Computed values

| crystal | space group | theory | result |
|---|---|---|---|
| Co5MnTi4 | P4/mmm, no. 123 | DFT-r2SCAN | unscreened plasma energy of the conduction electrons 3.37 eV; lowest of the three principal unscreened plasma energies 3.00 eV; position of the lowest plasmon resonance 15.75 eV; solar absorptance at zero transmittance 48 %; luminous transmittance T_lum for a 10 nm thin film 18 %; spectral width of the indefinite-permittivity range 0.00 eV |
| Ga2ZnIr2NiHf3 | Amm2, no. 38 | DFT-r2SCAN | unscreened plasma energy of the conduction electrons 2.72 eV; lowest of the three principal unscreened plasma energies 1.94 eV; position of the lowest plasmon resonance 17.85 eV; solar absorptance at zero transmittance 46 %; luminous transmittance T_lum for a 10 nm thin film 22 %; spectral width of the indefinite-permittivity range 0.00 eV |
| Zn3Ta4 | P6/mmm, no. 191 | DFT-r2SCAN | unscreened plasma energy of the conduction electrons 4.04 eV; lowest of the three principal unscreened plasma energies 3.36 eV; solar absorptance at zero transmittance 39 %; luminous transmittance T_lum for a 10 nm thin film 18 %; mean interband ε″ (800–2500 nm) 43 |
| Al3Ga | I4/mmm, no. 139 | DFT-r2SCAN | unscreened plasma energy of the conduction electrons 12.17 eV; lowest of the three principal unscreened plasma energies 11.96 eV; position of the lowest plasmon resonance 15.23 eV; Q_LSP (−ε′/ε″) at 633 nm 1.9; solar absorptance at zero transmittance 9 %; luminous transmittance T_lum for a 10 nm thin film 6 % |
| AuPtRhY | Pmmm, no. 47 | DFT-r2SCAN | unscreened plasma energy of the conduction electrons 4.36 eV; lowest of the three principal unscreened plasma energies 4.05 eV; position of the lowest plasmon resonance 12.54 eV; solar absorptance at zero transmittance 45 %; luminous transmittance T_lum for a 10 nm thin film 16 %; spectral width of the indefinite-permittivity range 0.00 eV |
| Pt3Ti | Pmmn, no. 59 | DFT-r2SCAN | unscreened plasma energy of the conduction electrons 3.14 eV; lowest of the three principal unscreened plasma energies 2.91 eV; solar absorptance at zero transmittance 40 %; luminous transmittance T_lum for a 10 nm thin film 12 %; spectral width of the indefinite-permittivity range 0.00 eV; mean interband ε″ (800–2500 nm) 42 |
| PtIrRh2 | Pmmm, no. 47 | DFT-r2SCAN | unscreened plasma energy of the conduction electrons 7.96 eV; lowest of the three principal unscreened plasma energies 7.20 eV; Q_LSP (−ε′/ε″) at 633 nm 1.0; solar absorptance at zero transmittance 17 %; luminous transmittance T_lum for a 10 nm thin film 10 %; spectral width of the indefinite-permittivity range 0.00 eV |
| In3AgMg4Ba2 | P-4m2, no. 115 | DFT-r2SCAN | unscreened plasma energy of the conduction electrons 3.64 eV; lowest of the three principal unscreened plasma energies 2.55 eV; position of the lowest plasmon resonance 9.92 eV; Q_LSP (−ε′/ε″) at 633 nm 0.45; solar absorptance at zero transmittance 39 %; luminous transmittance T_lum for a 10 nm thin film 38 % |
| HfSc2YP4 | P2/m, no. 10 | DFT-r2SCAN | unscreened plasma energy of the conduction electrons 4.25 eV; position of the lowest plasmon resonance 17.86 eV; solar absorptance at zero transmittance 59 %; luminous transmittance T_lum for a 10 nm thin film 36 %; spectral width of the indefinite-permittivity range 0.00 eV; mean interband ε″ (800–2500 nm) 5.2 |
| AlPt7Ca2As3 | I-4m2, no. 119 | DFT-r2SCAN | unscreened plasma energy of the conduction electrons 2.33 eV; lowest of the three principal unscreened plasma energies 1.51 eV; position of the lowest plasmon resonance 15.18 eV; Q_LSP (−ε′/ε″) at 633 nm 0.10; solar absorptance at zero transmittance 44 %; luminous transmittance T_lum for a 10 nm thin film 23 % |
| AlTiSi | Cmcm, no. 63 | DFT-r2SCAN | unscreened plasma energy of the conduction electrons 4.45 eV; lowest of the three principal unscreened plasma energies 3.30 eV; position of the lowest plasmon resonance 18.08 eV; solar absorptance at zero transmittance 45 %; luminous transmittance T_lum for a 10 nm thin film 20 %; spectral width of the indefinite-permittivity range 0.00 eV |
| Ru2ThSiC | Cmcm, no. 63 | DFT-r2SCAN | unscreened plasma energy of the conduction electrons 3.07 eV; lowest of the three principal unscreened plasma energies 2.52 eV; position of the lowest plasmon resonance 17.09 eV; solar absorptance at zero transmittance 47 %; luminous transmittance T_lum for a 10 nm thin film 23 %; spectral width of the indefinite-permittivity range 0.00 eV |
| GaIn5Zn | C2/c, no. 15 | DFT-r2SCAN | unscreened plasma energy of the conduction electrons 7.17 eV; lowest of the three principal unscreened plasma energies 6.62 eV; position of the lowest plasmon resonance 11.32 eV; Q_LSP (−ε′/ε″) at 633 nm 2.5; solar absorptance at zero transmittance 10 %; luminous transmittance T_lum for a 10 nm thin film 14 % |
| CaAg3Zn | I4mm | DFT-r2SCAN | unscreened plasma energy of the conduction electrons 6.00 eV; lowest of the three principal unscreened plasma energies 5.82 eV; position of the lowest plasmon resonance 7.98 eV; Q_LSP (−ε′/ε″) at 633 nm 1.8; solar absorptance at zero transmittance 19 %; luminous transmittance T_lum for a 10 nm thin film 41 % |
| In5CuPtBa | Imm2, no. 44 | DFT-r2SCAN | unscreened plasma energy of the conduction electrons 4.44 eV; lowest of the three principal unscreened plasma energies 3.82 eV; position of the lowest plasmon resonance 11.24 eV; Q_LSP (−ε′/ε″) at 633 nm 0.45; solar absorptance at zero transmittance 34 %; luminous transmittance T_lum for a 10 nm thin film 21 % |
| AgMgScY | F-43m, no. 216 | DFT-r2SCAN | unscreened plasma energy of the conduction electrons 3.96 eV; position of the lowest plasmon resonance 11.16 eV; Q_LSP (−ε′/ε″) at 633 nm 0.09; solar absorptance at zero transmittance 46 %; luminous transmittance T_lum for a 10 nm thin film 43 %; mean interband ε″ (800–2500 nm) 22 |
| CrFeRh6 | P4/mmm | DFT-r2SCAN | unscreened plasma energy of the conduction electrons 5.49 eV; lowest of the three principal unscreened plasma energies 5.17 eV; position of the lowest plasmon resonance 9.08 eV; Q_LSP (−ε′/ε″) at 633 nm 0.63; solar absorptance at zero transmittance 24 %; luminous transmittance T_lum for a 10 nm thin film 11 % |
| Tc2Zr | P63/mmc, no. 194 | DFT-r2SCAN | unscreened plasma energy of the conduction electrons 3.89 eV; lowest of the three principal unscreened plasma energies 3.77 eV; position of the lowest plasmon resonance 10.49 eV; Q_LSP (−ε′/ε″) at 633 nm 0.26; solar absorptance at zero transmittance 34 %; luminous transmittance T_lum for a 10 nm thin film 14 % |
| Co4VHf | F-43m, no. 216 | DFT-r2SCAN | unscreened plasma energy of the conduction electrons 3.00 eV; position of the lowest plasmon resonance 9.52 eV; Q_LSP (−ε′/ε″) at 633 nm 0.22; solar absorptance at zero transmittance 36 %; luminous transmittance T_lum for a 10 nm thin film 19 %; mean interband ε″ (800–2500 nm) 61 |
| RhMn2N | R3m, no. 160 | DFT-r2SCAN | unscreened plasma energy of the conduction electrons 3.82 eV; position of the lowest plasmon resonance 23.17 eV; Q_LSP (−ε′/ε″) at 633 nm 0.26; solar absorptance at zero transmittance 37 %; luminous transmittance T_lum for a 10 nm thin film 25 %; mean interband ε″ (800–2500 nm) 55 |
| CuLa2BaS4 | Cmcm, no. 63 | r²SCAN+rVV10 | unscreened plasma energy of the conduction electrons 2.11 eV; lowest of the three principal unscreened plasma energies 1.11 eV; position of the lowest plasmon resonance 1.26 eV; width of the transparency window above the plasmon 0.65 eV; solar absorptance at zero transmittance 74 %; luminous transmittance T_lum for a 10 nm thin film 83 % |
| HfNiIrZn | I-4m2 | DFT-r2SCAN | unscreened plasma energy of the conduction electrons 4.95 eV; lowest of the three principal unscreened plasma energies 2.63 eV; position of the lowest plasmon resonance 16.60 eV; Q_LSP (−ε′/ε″) at 633 nm 0.09; solar absorptance at zero transmittance 41 %; luminous transmittance T_lum for a 10 nm thin film 26 % |
| Sn4SrSe8 | R-3m, no. 166 | r²SCAN+rVV10 | unscreened plasma energy of the conduction electrons 2.42 eV; lowest of the three principal unscreened plasma energies 1.26 eV; position of the lowest plasmon resonance 1.05 eV; width of the transparency window above the plasmon 0.00 eV; solar absorptance at zero transmittance 73 %; luminous transmittance T_lum for a 10 nm thin film 65 % |
| trichromium silicide (Cr3Si) | Pm-3n, no. 223 | DFT-r2SCAN | unscreened plasma energy of the conduction electrons 4.21 eV; position of the lowest plasmon resonance 22.25 eV; solar absorptance at zero transmittance 38 %; luminous transmittance T_lum for a 10 nm thin film 12 %; mean interband ε″ (800–2500 nm) 39 |
| Zr5Si2Te | I4/mcm, no. 140 | DFT-r2SCAN | unscreened plasma energy of the conduction electrons 2.61 eV; position of the lowest plasmon resonance 17.63 eV; solar absorptance at zero transmittance 48 %; luminous transmittance T_lum for a 10 nm thin film 27 %; spectral width of the indefinite-permittivity range 0.00 eV; mean interband ε″ (800–2500 nm) 32 |
| Cu3Pt4Ti2 | C2/m, no. 12 | DFT-r2SCAN | unscreened plasma energy of the conduction electrons 3.58 eV; lowest of the three principal unscreened plasma energies 2.87 eV; solar absorptance at zero transmittance 42 %; luminous transmittance T_lum for a 10 nm thin film 17 %; spectral width of the indefinite-permittivity range 0.00 eV; mean interband ε″ (800–2500 nm) 33 |
| PtPdV6 | Pm-3, no. 200 | DFT-r2SCAN | unscreened plasma energy of the conduction electrons 2.55 eV; position of the lowest plasmon resonance 11.11 eV; Q_LSP (−ε′/ε″) at 633 nm 0.30; solar absorptance at zero transmittance 33 %; luminous transmittance T_lum for a 10 nm thin film 13 %; mean interband ε″ (800–2500 nm) 65 |
| Co3Si | Fm-3m, no. 225 | DFT-r2SCAN | unscreened plasma energy of the conduction electrons 6.63 eV; position of the lowest plasmon resonance 19.95 eV; solar absorptance at zero transmittance 41 %; luminous transmittance T_lum for a 10 nm thin film 15 %; mean interband ε″ (800–2500 nm) 7.0 |
| Ba2SrPd | Immm | r²SCAN+rVV10 | unscreened plasma energy of the conduction electrons 1.88 eV; lowest of the three principal unscreened plasma energies 1.81 eV; position of the lowest plasmon resonance 6.75 eV; Q_LSP (−ε′/ε″) at 633 nm 0.44; solar absorptance at zero transmittance 45 %; luminous transmittance T_lum for a 10 nm thin film 48 % |
| Hf10Si7 | P-31m, no. 162 | DFT-r2SCAN | unscreened plasma energy of the conduction electrons 2.69 eV; lowest of the three principal unscreened plasma energies 2.00 eV; position of the lowest plasmon resonance 18.45 eV; solar absorptance at zero transmittance 47 %; luminous transmittance T_lum for a 10 nm thin film 28 %; spectral width of the indefinite-permittivity range 0.00 eV |
| Pt2PdMg3 | Cmmm, no. 65 | DFT-r2SCAN | unscreened plasma energy of the conduction electrons 6.49 eV; lowest of the three principal unscreened plasma energies 5.87 eV; position of the lowest plasmon resonance 15.53 eV; Q_LSP (−ε′/ε″) at 633 nm 0.74; solar absorptance at zero transmittance 30 %; luminous transmittance T_lum for a 10 nm thin film 30 % |
| ZnRhNi2C | P4/mmm, no. 123 | DFT-r2SCAN | unscreened plasma energy of the conduction electrons 3.72 eV; lowest of the three principal unscreened plasma energies 3.51 eV; position of the lowest plasmon resonance 15.86 eV; solar absorptance at zero transmittance 45 %; luminous transmittance T_lum for a 10 nm thin film 29 %; spectral width of the indefinite-permittivity range 0.00 eV |